Crystal, Symmetry, Case, Theory, Remark, Result
ordered HgSe₀.₈S₀.₂, "R3m, rhombohedral", conduction-band electrons, HSE06 + spin-orbit coupling, -, thermopower S with 1e+18 carriers/cm³ at 900 K -75 μV K⁻¹; thermopower S with 1e+19 carriers/cm³ at 900 K -88 μV K⁻¹
TiP-type HfAs, -, p-type carriers, r2SCAN + spin-orbit coupling, "The undoped crystal's own electrons and holes change the coefficient by 10 μV/K or more up to 10²¹ per cm³ at 300 K, up to 10²¹ at 600 K and up to 10²¹ at 900 K, and the second set's often at heavier doping and lower temperature too. Those values, of which some even have their sign reversed, hang on the overlap, and on giving electrons and holes the same relaxation time. r2SCAN can close a real gap. HSE06 gives these bands no gap", thermopower S with 1e+18 carriers/cm³ at 900 K -26 μV K⁻¹; thermopower S with 1e+19 carriers/cm³ at 900 K -26 μV K⁻¹; thermopower S with 1e+20 carriers/cm³ at 900 K -24 μV K⁻¹
CsRb₂PdF₅, "P4/mbm, tetragonal", conduction-band electrons, HSE06 + spin-orbit coupling, "The electrons are so heavy that they may hop rather than move in bands, which the calculation assumes", thermopower S with 1e+18 carriers/cm³ at 900 K -801 μV K⁻¹; thermopower S with 1e+19 carriers/cm³ at 900 K -602 μV K⁻¹; thermopower S with 1e+20 carriers/cm³ at 900 K -403 μV K⁻¹; thermopower S with 1e+21 carriers/cm³ at 900 K -197 μV K⁻¹
Mg2TeSe, I-42d, holes, r2SCAN + spin-orbit coupling, -, thermopower S with 1e+18 carriers/cm³ at 900 K 755 μV K⁻¹; thermopower S with 1e+19 carriers/cm³ at 900 K 557 μV K⁻¹; thermopower S with 1e+20 carriers/cm³ at 900 K 360 μV K⁻¹; thermopower S with 1e+21 carriers/cm³ at 900 K 174 μV K⁻¹
Y₃NbO₇, "C222₁, orthorhombic", p-type carriers, r2SCAN + spin-orbit coupling, -, thermopower S with 1e+18 carriers/cm³ at 900 K 763 μV K⁻¹; thermopower S with 1e+19 carriers/cm³ at 900 K 565 μV K⁻¹; thermopower S with 1e+20 carriers/cm³ at 900 K 368 μV K⁻¹; thermopower S with 1e+21 carriers/cm³ at 900 K 184 μV K⁻¹
Ga₄SnO₇, "Pmn2₁, orthorhombic", conduction-band electrons, HSE06 + spin-orbit coupling, -, thermopower S with 1e+18 carriers/cm³ at 900 K -605 μV K⁻¹; thermopower S with 1e+19 carriers/cm³ at 900 K -408 μV K⁻¹; thermopower S with 1e+20 carriers/cm³ at 900 K -218 μV K⁻¹; thermopower S with 1e+21 carriers/cm³ at 900 K -80 μV K⁻¹
Th3N4, R-3m, electrons, HSE06 + spin-orbit coupling, -, thermopower S with 1e+18 carriers/cm³ at 900 K -745 μV K⁻¹; thermopower S with 1e+19 carriers/cm³ at 900 K -547 μV K⁻¹; thermopower S with 1e+20 carriers/cm³ at 900 K -349 μV K⁻¹; thermopower S with 1e+21 carriers/cm³ at 900 K -159 μV K⁻¹
CuMg2GaS4, I-42m, holes, r2SCAN + spin-orbit coupling, -, thermopower S with 1e+18 carriers/cm³ at 900 K 888 μV K⁻¹; thermopower S with 1e+19 carriers/cm³ at 900 K 689 μV K⁻¹; thermopower S with 1e+20 carriers/cm³ at 900 K 491 μV K⁻¹; thermopower S with 1e+21 carriers/cm³ at 900 K 294 μV K⁻¹